AlGaS2Te (No. 25) (superlattice, 2/2 stacking) was studied in PBEsol, where its bulk elastic modulus equals 28 GPa.
Ag5SbO5 (No. 12) was studied in r²SCAN, where its formation energy relative to the convex hull equals 41 meV/atom, its atomization energy per atom equals 3.39 eV atom⁻¹, its ρ_calc equals 7.80 g cm⁻³ and its SOC-corrected formation energy equals -0.559 eV atom⁻¹.
Within r²SCAN, the 99Ru Mössbauer spectrum of Zr4VRu5 (No. 123) is found to have an average Mössbauer isomer shift (IS) referenced to ruthenium metal of -0.04 mm/s.
Sr2CuZn2Sb3 (No. 194) (P = 2 GPa) was studied in PBEsol, where its V/N equals 25 Å3/atom.
Pd2InAl (No. 123) was studied in r²SCAN, where its Fermi-level DOS projected onto Pd 4d orbitals (per eV per Pd atom) equals 0.20, its Fermi-level DOS projected onto In 5s orbitals (per eV per In atom) equals 0.071, its Fermi-level DOS projected onto In 5p orbitals (per eV per In atom) equals 0.34 and its Fermi-level DOS projected onto Al 3p orbitals (per eV per Al atom) equals 0.27.
Within r2SCAN + spin-orbit coupling, holes in AgScSeS (R3m) is found to have a maximum power factor divided by relaxation time at 300 K of 6.7 ×10¹⁰ W/(m K² s), a maximum power factor divided by relaxation time at 600 K of 22 ×10¹⁰ W/(m K² s) and a maximum power factor divided by relaxation time at 900 K of 40 ×10¹⁰ W/(m K² s).
Sr2Au3Ga4Al (No. 115) was studied in r²SCAN, where its ρλ figure of merit along the worst transport axis equals 26.5 ×10⁻¹⁶ Ω m².
CsPbAs (No. 160) was studied in r2SCAN shifted to the HSE06 gap + spin-orbit coupling, where its calculated onset–gap separation (E_onset − E_gap) equals 0.07 eV, its photon energy at which the direct absorption coefficient reaches 10 μm⁻¹ equals 1.48 eV, its α at 589 nm (direct transitions only) equals 19 per μm and its ideal solar cell efficiency η (thickness L = 0.5 μm, direct absorption) equals 13.7 %.
Cs3TeO4H (No. 215) was studied in AM05, where its V/N equals 28 Å3/atom.
Within r²SCAN, Mg2Pb3S3Se2 (No. 166) ((10-10) plane strained biaxially by -1%) is found to have a lowest optical phonon frequency at Γ (imaginary shown as negative) of 34.53 cm⁻¹.
Within MACE-MPA-0 (machine-learned potential), CuSnZn2O4 (No. 25) is found to have a Voigt–Reuss–Hill shear modulus of 14.19 GPa, an aggregate Young's modulus Y (VRH) of 39.70 GPa, a Poisson's ratio νH in the Hill approximation of 0.399, a longitudinal wave velocity of the polycrystalline aggregate of 3.971 km s⁻¹, a speed of sound (shear waves, polycrystal) of 1.628 km s⁻¹ and a Debye temperature from elastic constants of 224.4 K.
Within HSE06, MgHgSi2As4 (No. 82) is found to have an ε_inf of 10.8, a refractive index n of 3.28, an optical birefringence of 0.060, a sub-gap reflectivity R of 0.284 and an electronic polarizability of 34.6 Å³ per formula unit.
AgCdAlTe3 (Cm) was studied in HSE06+D3, where its formation energy equals -0.4 eV atom⁻¹.
Mg4IrPtIn2(11-20) surface (No. 187) (6.9 Å thick) was studied in r²SCAN, where its calculated E_gap equals 0.0 eV.
Within PBEsol, MgHgS2 (R-3m) is found to have a V/N of 24 Å3/atom.
Within r²SCAN, Mn3C (trimanganese carbide) (No. 63) is found to have a Fermi-level DOS projected onto Mn 3d orbitals (per eV per Mn atom) of 0.66 and a Fermi-level DOS projected onto C 2p orbitals (per eV per C atom) of 0.13.
SrRh2Ir3 (P6/mmm) was studied in r²SCAN, where its elastic constant C11 equals 296 GPa, its elastic constant C12 equals 130 GPa, its elastic constant C13 equals 148 GPa, its elastic constant C33 equals 398 GPa and its elastic constant C44 equals 80.4 GPa.
Within r2SCAN+U, Tl2Cu2NiF6 (No. 12) is found to have a formation energy relative to the convex hull of 120 meV/atom, a ρ_calc of 7.17 g cm⁻³ and a SOC-corrected formation energy of -1.711 eV atom⁻¹.
Within r²SCAN, CsYO2 (No. 194) is found to have a basal-plane hole effective mass of 3.4 m₀ and an effective mass of holes in the c direction of 0.99 m₀.
Within r²SCAN, Cs2Ge4O9 (P63/m) is found to have an average Cs Bader charge of 0.88 e, an average Ge Bader charge of 2.52 e and an average O Bader charge of -1.32 e.
Within HSE06, Sr4Hf3O10 (I4/mmm) is found to have an ε_inf of 3.74, a refractive index n of 1.94, an optical birefringence of 0.006, a sub-gap reflectivity R of 0.102 and an electronic polarizability of 28.1 Å³ per formula unit.
C10H18O4Sn2 (No. 2) was studied in r2SCAN+rVV10, where its Sn 5s orbital occupancy per atom equals 1.0, its occupied Sn 5s band centre relative to the VBM equals -6.89 eV, its Sn 5p orbital occupancy per atom equals 1.3, its occupied Sn 5p band centre relative to the VBM equals -2.82 eV, its H 1s orbital occupancy per atom equals 0.6 and its occupied H 1s band centre relative to the VBM equals -4.64 eV.
Within r2SCAN+rVV10, Na5TaS4Br2 (No. 38) is found to have a Br NQCC (absolute value) of 39.6 MHz and a highest zero-field quadrupole resonance frequency of the Br nuclei of 20.2 MHz.
Within PBEsol, ReSTe (P-6m2) is found to have a N(E) within ~0.2 eV of EF of 0.848 states/eV per atom.